Computed values

## Sn3P4 [P-43m]
PET-OMAD-S (machine-learned potential) results
elastic tensor component C11: -12.12 GPa
elastic tensor component C12: -41.54 GPa
elastic tensor component C44: -87.93 GPa

## Fe3Ge [Fm-3m]
r2SCAN meta-GGA results
remark: doubtful
elastic tensor component C11: 138.7 GPa
elastic tensor component C12: 175.4 GPa
elastic tensor component C44: 97.09 GPa

## BaAl₂ZrO₆ [P-3m1, trigonal]
MACE-MPA-0 (machine-learned potential) results
elastic tensor component C11: 62.18 GPa
elastic tensor component C12: 193.5 GPa
elastic tensor component C13: 122.6 GPa
elastic tensor component C33: 307.9 GPa
elastic tensor component C44: 76.84 GPa

## TaF₃Cl [Pm-3m, cubic]
PET-OMat-S (machine-learned potential) results
elastic tensor component C11: 365.8 GPa
elastic tensor component C12: 31.23 GPa
elastic tensor component C44: -3.02 GPa

## NaAgPo [P4/nmm, tetragonal]
SOGGA results
elastic tensor component C11: 56.66 GPa
elastic tensor component C12: 11.78 GPa
elastic tensor component C13: 21.73 GPa
elastic tensor component C33: 42.70 GPa
elastic tensor component C44: -5.61 GPa

## TiC [P-6m2, hexagonal], lattice fixed to that of WC
DFT (PBEsol) results
remark: doubtful: the result may have an error that comes from the set-up or the analysis
elastic tensor component C11: -499.4 GPa
elastic tensor component C12: 1067 GPa

## AuVF₆ [R-3, rhombohedral]
PET-MAD-S 1.6+D3(BJ) (machine-learned potential) results
remark: doubtful: the cell is unstable against strain in DFT
elastic tensor component C11: 35.42 GPa
elastic tensor component C12: 33.49 GPa
elastic tensor component C13: 21.55 GPa
elastic tensor component C33: 25.89 GPa
elastic tensor component C44: -15.15 GPa

## ZrRhNiZn [F-43m]
MACE-MPA-0 (machine-learned potential) results
remark: doubtful: the cell is unstable against strain in DFT
elastic tensor component C11: 150.1 GPa
elastic tensor component C12: 155.1 GPa
elastic tensor component C44: 63.60 GPa